1. V6IrNi in Pm-3, Au substituting for Ir, 1 in 4: GAM density of states within about 0.4 eV of the Fermi energy 1.205 states/eV per atom
2. SrNiRuSiGe in C2221: LDA density of states within about 0.4 eV of the Fermi energy 0.460 states/eV per atom
3. monoclinic GaInTa$_{2}$Hf$_{2}$ in P2/m, m/n superlattice, m = 1, n = 1: PBEsol density of states within about 0.4 eV of the Fermi energy 0.684 states/eV per atom
4. triclinic Pt$_{2}$S$_{2}$SeTe in P1, Cm site ordering, fraction of unlike pairs = 46%: LDA density of states within about 0.4 eV of the Fermi energy 0.295 states/eV per atom
5. orthorhombic Ir$_{5}$Ti in Cmmm, neutral iridium on the titanium site ($\mathrm{Ir_{Ti}}$), 36-atom simulation cell: HSE06 density of states within about 0.4 eV of the Fermi energy 0.635 states/eV per atom
6. orthorhombic Co$_{2}$Rh$_{2}$RuAg in Pmm2, m/n superlattice, m = 1, n = 1: PBEsol density of states within about 0.4 eV of the Fermi energy 1.350 states/eV per atom, degree of spin polarisation around E$_{F}$ -19.93 %, largest atomic spin magnetic moment 1.783 μB
7. Ti4Zn in I4/mmm, neutral Ti vacancy (next to 12 Ti), 25-atom cell: PBEsol density of states within about 0.4 eV of the Fermi energy 1.240 states/eV per atom
8. trigonal MoTa$_{2}$Si$_{2}$C$_{5}$ in P3m1: optB86b-vdW density of states within about 0.4 eV of the Fermi energy 0.429 states/eV per atom
9. orthorhombic CoMnV$_{6}$ in Amm2: HISS density of states within about 0.4 eV of the Fermi energy 0.684 states/eV per atom
10. triclinic Li$_{2}$Pt$_{2}$La$_{4}$In$_{7}$Mg in P1, (001) biaxial strain, ε = -0.5%: HSE06 density of states within about 0.4 eV of the Fermi energy 0.511 states/eV per atom
11. cubic PbAuEr in F$\bar{4}$3m: MS-B86bl density of states within about 0.4 eV of the Fermi energy 1.656 states/eV per atom, degree of spin polarisation around E$_{F}$ -80.52 %, largest atomic spin magnetic moment 2.570 μB
12. ScZrRuFe in F-43m, Hf substituting for Zr, 1 in 8: r2SCAN+SOC (remark: doubtful) density of states within about 0.4 eV of the Fermi energy 0.810 states/eV per atom
13. monoclinic WNb$_{2}$Se$_{6}$ in C2/m: HSE06+D3(BJ) density of states within about 0.4 eV of the Fermi energy 0.235 states/eV per atom
14. VPd12 in Im-3, Pt substituting for Pd, 4.17% Pt: HSE06 density of states within about 0.4 eV of the Fermi energy 0.822 states/eV per atom
15. antiperovskite La3InO in Pm-3m: HISS density of states within about 0.4 eV of the Fermi energy 0.505 states/eV per atom
16. hexagonal AuTi$_{4}$SbN$_{2}$ in P$\bar{6}$m2, substitutional tin on the antimony site ($\mathrm{Sn_{Sb}}$), 1/4 substitution: PBEsol density of states within about 0.4 eV of the Fermi energy 0.697 states/eV per atom
17. trigonal SnPdF$_{6}$ in P$\bar{3}$1c, substitutional chromium on the palladium site ($\mathrm{Cr_{Pd}}$), 1/6 substitution: r2SCAN density of states within about 0.4 eV of the Fermi energy 0.200 states/eV per atom, degree of spin polarisation around E$_{F}$ -100 %, largest atomic spin magnetic moment 2.605 μB
18. cubic GaMo$_{4}$S$_{8}$ in F$\bar{4}$3m, substitutional tungsten on the molybdenum site ($\mathrm{W_{Mo}}$), with 6.25% tungsten: HSE06 (remark: doubtful: the cells may differ in a second way, such as a distortion that only some of them made, so their differences needn't come from the stated change) density of states within about 0.4 eV of the Fermi energy 0.066 states/eV per atom, degree of spin polarisation around E$_{F}$ -27.56 %
19. hexagonal SnTiHf in P6$_{3}$/mmc: TM density of states within about 0.4 eV of the Fermi energy 0.812 states/eV per atom
20. hexagonal GaBaSi in P$\bar{6}$m2: r2SCAN density of states within about 0.4 eV of the Fermi energy 0.423 states/eV per atom, frequency of the highest optical mode at Γ in the computed cell 350.1 cm⁻¹
21. orthorhombic Rh$_{4}$LaSr$_{2}$Sb$_{3}$ in C222: r2SCAN density of states within about 0.4 eV of the Fermi energy 0.589 states/eV per atom
22. orthorhombic Rh$_{5}$Ir$_{3}$ in Pmm2, neutral rhodium vacancy ($\mathrm{V_{Rh}}$) (site 2 of 4), 32-atom simulation cell: PBEsol density of states within about 0.4 eV of the Fermi energy 1.179 states/eV per atom
23. SnAsTe$_{3}$, substitutional aluminum on the arsenic site ($\mathrm{Al_{As}}$) in a sheet, 1/7 substitution: r2SCAN density of states within about 0.4 eV of the Fermi energy 0.399 states/eV per atom
24. trigonal Ta$_{6}$S$_{11}$Br in P31m, close dopant pair: OFR2 density of states within about 0.4 eV of the Fermi energy 0.540 states/eV per atom
25. orthorhombic Ru$_{2}$Pt$_{5}$Pd$_{5}$ in Pmmm, m/n superlattice, m = 1, n = 1: revTPSS density of states within about 0.4 eV of the Fermi energy 1.492 states/eV per atom
26. monoclinic Ga$_{4}$N$_{2}$PAs in Cm: r2SCAN density of states within about 0.4 eV of the Fermi energy 0.080 states/eV per atom
27. KZn4Bi3 in R-3m: HSE06 density of states within about 0.4 eV of the Fermi energy 0.120 states/eV per atom
28. L1₂-ordered AgPt$_{3}$: HSE06 density of states within about 0.4 eV of the Fermi energy 0.627 states/eV per atom
29. cubic MnCrVGe in F$\bar{4}$3m: r2SCAN (remark: doubtful) density of states within about 0.4 eV of the Fermi energy 0.505 states/eV per atom, degree of spin polarisation around E$_{F}$ -86.31 %, largest atomic spin magnetic moment 1.797 μB
30. tetragonal Ga$_{4}$Ni$_{3}$RuY$_{2}$ in P$\bar{4}$m2: r2SCAN density of states within about 0.4 eV of the Fermi energy 0.543 states/eV per atom
31. Ni3CuAl2 in P4/mmm: PBEsol density of states within about 0.4 eV of the Fermi energy 0.477 states/eV per atom
32. WTe3Se8 in R-3m, at 2 GPa: HISS density of states within about 0.4 eV of the Fermi energy 0.279 states/eV per atom